Calculated properties

We ran DFT-r2SCAN on LaPtAs (P63/mmc) and found that its La 5d projected DOS at the Fermi level (states/eV per La atom) is 0.34, its La 4f projected DOS at the Fermi level (states/eV per La atom) is 0.033, its Pt 5d projected DOS at the Fermi level (states/eV per Pt atom) is 0.060, its As 4s projected DOS at the Fermi level (states/eV per As atom) is 0.001 and its As 4p projected DOS at the Fermi level (states/eV per As atom) is 0.081.

We ran DFT-r2SCAN on Ca3Ge3Ir (Cmcm) and found that its Ca 3d projected DOS at the Fermi level (states/eV per Ca atom) is 0.28, its Ir 5d projected DOS at the Fermi level (states/eV per Ir atom) is 0.66, its Ge 4s projected DOS at the Fermi level (states/eV per Ge atom) is 0.014 and its Ge 4p projected DOS at the Fermi level (states/eV per Ge atom) is 0.39.

When FeIr3Zr8 (C222) is calculated with DFT-r2SCAN, the Zr 4d projected DOS at the Fermi level (states/eV per Zr atom) is 0.82, the Fe 3d projected DOS at the Fermi level (states/eV per Fe atom) is 0.74 and the Ir 5d projected DOS at the Fermi level (states/eV per Ir atom) is 0.31.

When C2Ti2V (Cmcm) is calculated with DFT-r2SCAN, the Ti 3d projected DOS at the Fermi level (states/eV per Ti atom) is 0.77, the V 3d projected DOS at the Fermi level (states/eV per V atom) is 0.75 and the C 2p projected DOS at the Fermi level (states/eV per C atom) is 0.076.